DFT results

## ZnCoO2 (I-42d)
r2SCAN+U results
largest altermagnetic splitting between spin-up and spin-down bands: 0.08 eV
avg. altermagnetic splitting ΔE_avg: 0.012 eV
stabilization energy of the best altermagnetic state over the best non-altermagnetic state: 7.7 meV per magnetic atom